| Crystal | Symmetry | Functional | Result |
|---|---|---|---|
| Nb3Fe5B2 | P4/mbm | r2SCAN | E_hull 172 meV/atom; atomisation energy per atom 5.68 eV/atom; D(EF) 0.33 per eV per atom; bare Sommerfeld coefficient 7.7 mJ/(mol K²); ρ 8.37 g/cm³ |
| La2IrGe3 | Pmm2 | r2SCAN | E_hull 44 meV/atom; atomisation energy per atom 5.33 eV/atom; D(EF) 0.50 per eV per atom; bare Sommerfeld coefficient 7.02 mJ/(mol K²); ρ 8.21 g/cm³; spin-orbit-corrected formation energy per atom -0.891 eV/atom |
| Ti5NbCo4 | P4/mmm | r2SCAN | E_hull 18 meV/atom; atomisation energy per atom 5.18 eV/atom; D(EF) 0.66 per eV per atom; bare Sommerfeld coefficient 15.6 mJ/(mol K²); ρ 6.64 g/cm³ |
| TiV2Cr2 | Cmcm | r2SCAN | E_hull 65 meV/atom; atomisation energy per atom 4.15 eV/atom; D(EF) 0.99 per eV per atom; bare Sommerfeld coefficient 11.70 mJ/(mol K²); ρ 6.12 g/cm³ |
| Ni6Cu5In | P2/m | r2SCAN | E_hull 91 meV/atom; atomisation energy per atom 4.10 eV/atom; D(EF) 0.66 per eV per atom; bare Sommerfeld coefficient 18.6 mJ/(mol K²); ρ 9.38 g/cm³ |
| Sr3In2Ga4 | C2/m | r2SCAN | E_hull 51 meV/atom; atomisation energy per atom 2.95 eV/atom; D(EF) 0.42 per eV per atom; bare Sommerfeld coefficient 8.91 mJ/(mol K²); ρ 5.07 g/cm³ |
| Sr2Ca | I4/mmm | r2SCAN | E_hull 26 meV/atom; atomisation energy per atom 1.88 eV/atom; D(EF) 0.83 per eV per atom; bare Sommerfeld coefficient 5.85 mJ/(mol K²); ρ 2.29 g/cm³ |
| ScZn2Ge2 | Cmcm | r2SCAN | E_hull 29 meV/atom; atomisation energy per atom 3.30 eV/atom; D(EF) 0.24 per eV per atom; bare Sommerfeld coefficient 2.85 mJ/(mol K²); ρ 6.45 g/cm³ |
| LaY2ScAs4 | P2/m | r²SCAN+rVV10 | E_hull 62 meV/atom; atomisation energy per atom 5.39 eV/atom; D(EF) 0.08 per eV per atom; bare Sommerfeld coefficient 1.52 mJ/(mol K²); ρ 5.55 g/cm³ |
| ZrTi2Bi | Cmcm | r2SCAN | E_hull 0.0 meV/atom; atomisation energy per atom 4.65 eV/atom; D(EF) 0.50 per eV per atom; bare Sommerfeld coefficient 4.72 mJ/(mol K²); ρ 7.86 g/cm³; spin-orbit-corrected formation energy per atom -0.295 eV/atom |
| SrLaCu2As2 | P-3m1 | r2SCAN | E_hull 78 meV/atom; atomisation energy per atom 4.22 eV/atom; D(EF) 0.37 per eV per atom; bare Sommerfeld coefficient 5.28 mJ/(mol K²); ρ 6.36 g/cm³ |
| Pd12Ga3Sn | P4/mmm | r2SCAN | E_hull 51 meV/atom; atomisation energy per atom 4.27 eV/atom; D(EF) 0.73 per eV per atom; bare Sommerfeld coefficient 27.5 mJ/(mol K²); ρ 11.1 g/cm³; spin-orbit-corrected formation energy per atom -0.452 eV/atom |
| MgFe6Ga6 | Immm | r2SCAN | E_hull 0.0 meV/atom; atomisation energy per atom 3.74 eV/atom; D(EF) 0.39 per eV per atom; bare Sommerfeld coefficient 11.8 mJ/(mol K²); ρ 7.10 g/cm³ |
| Sr2AuSn6 | Amm2 | r2SCAN | E_hull 53 meV/atom; atomisation energy per atom 3.37 eV/atom; D(EF) 0.36 per eV per atom; bare Sommerfeld coefficient 7.56 mJ/(mol K²); ρ 6.82 g/cm³; spin-orbit-corrected formation energy per atom -0.425 eV/atom |
| Li3Mn2TiSe6 | C2/m | r2SCAN | E_hull 13 meV/atom; atomisation energy per atom 3.75 eV/atom; D(EF) 0.33 per eV per atom; bare Sommerfeld coefficient 9.4 mJ/(mol K²); ρ 4.69 g/cm³ |
| Sr3PtZn | P21/m | r2SCAN | E_hull 48 meV/atom; atomisation energy per atom 2.98 eV/atom; D(EF) 0.83 per eV per atom; bare Sommerfeld coefficient 9.80 mJ/(mol K²); ρ 5.08 g/cm³; spin-orbit-corrected formation energy per atom -0.454 eV/atom |